Simulation summary

Task: estimate the r2SCAN result for a (0 0 1)-oriented surface of BaRh2GeSi (I4mm, No. 107).
Answer: surface energy per unit area 0.8 J m⁻²

Task: estimate the PBEsol+D3 result for a (11-20)-oriented surface of Zn3SeTe2 (P3m1, No. 156) (t_film = 8.5 Å).
Answer: surface energy per unit area 0.5 J m⁻²

Q: What does r2SCAN give for a (0 0 1)-oriented surface of Hf2Au (I4/mmm, No. 139) (differently terminated)?
A: The surface energy per unit area is 1.8 J m⁻².

Task: estimate the PBEsol result for a (10-10)-oriented surface of PdNi (R-3m, No. 166) (t_film = 4.6 Å).
Answer: surface energy per unit area 2.0 J m⁻²

Q: What does r²SCAN+rVV10 give for a (1 0 1)-oriented surface of BH2 (I41, No. 80) (remark: may be polar)?
A: The surface energy per unit area is 0.6 J m⁻².

Task: estimate the r²SCAN+rVV10 result for a (0001)-oriented surface of CsPd3Bi2 (P-3m1, No. 164).
Answer: surface energy per unit area 0.4 J m⁻²

Q: What does r2SCAN give for a (1 1 1)-oriented surface of Mn3AuN (Pm-3m, No. 221)?
A: The surface energy per unit area is 1.9 J m⁻².

Q: What does r²SCAN+rVV10 give for a (10-17)-oriented surface of 6R-PbI2?
A: The surface energy per unit area is 0.2 J m⁻².

Q: What does r2SCAN give for a (1 1 0)-oriented surface of TaON (P213, No. 198)?
A: The surface energy per unit area is 1.0 J m⁻².

Q: What does r2SCAN give for the (331) surface of LaLuAg2 (Fm-3m)?
A: The surface energy per unit area is 1.0 J m⁻².

Task: estimate the PBE+D3 result for a (0 1 0)-oriented surface of GeSiN2O (Cm, No. 8) (t_film = 4.5 Å) (remark: doubtful: it includes the strain energy of another functional's geometry).
Answer: surface energy per unit area 2.1 J m⁻²

Task: estimate the PBE result for a (1 1 1)-oriented surface of cuprite (Cu2O) (t_film = 7.5 Å).
Answer: surface energy per unit area 0.8 J m⁻²

Q: What does r²SCAN+rVV10 give for a (1 1 0)-oriented surface of LiAsO3 (C2/c, No. 15)?
A: The surface energy per unit area is 0.6 J m⁻².

Task: estimate the PBEsol result for the (010) surface of TiMo3N2 (Imm2) (4.2 Å film).
Answer: surface energy per unit area 2.1 J m⁻²

Task: estimate the PBEsol result for a (11-20)-oriented surface of rosiaite-type PbSb2O6 (t_film = 10.8 Å) (remark: doubtful: it includes the strain energy of another functional's geometry).
Answer: surface energy per unit area 1.0 J m⁻²

Q: What does PBEsol give for the (11-20) surface of GaAlAsSb (R3m) (8.3 Å film)?
A: The surface energy per unit area is 0.6 J m⁻².

Task: estimate the r²SCAN+D3(BJ) result for a (0 1 0)-oriented surface of PbSn3O8 (Cmmm, No. 65) (t_film = 10.3 Å) (remark: doubtful: it includes the strain energy of another functional's geometry).
Answer: surface energy per unit area 1.4 J m⁻²

Q: What does r2SCAN give for a (3 2 1)-oriented surface of GeSi31 (I-43m, No. 217) (remark: may be polar)?
A: The surface energy per unit area is 1.7 J m⁻².

Q: What does SCAN give for a (1 1 0)-oriented surface of c-BP (t_film = 11.3 Å) (remark: doubtful: it includes the strain energy of another functional's geometry)?
A: The surface energy per unit area is 2.1 J m⁻².

Task: estimate the r²SCAN+rVV10 result for a (1 0 1)-oriented surface of TaReO6 (C2, No. 5) (remark: may be polar).
Answer: surface energy per unit area 1.2 J m⁻²

Q: What does r2SCAN give for a (0001)-oriented surface of ScInO3 (R-3, No. 148) (t_film = 9.6 Å)?
A: The surface energy per unit area is 1.4 J m⁻².

Q: What does PET-MAD-S 1.6 (machine-learned potential) give for a (0 1 0)-oriented surface of Ta2VC3 (Immm, No. 71) (t_film = 10.9 Å)?
A: The surface energy per unit area is 1.6 J m⁻².

Task: estimate the MACE-MPA-0 (machine-learned potential) result for the (110) surface of VFeSb (F-43m) (4.1 Å film).
Answer: surface energy per unit area 1.4 J m⁻²

Q: What does vdW-DF3-opt2 give for a (2 0 1)-oriented surface of TlBiCl6 (C2/m, No. 12)?
A: The surface energy per unit area is 0.2 J m⁻².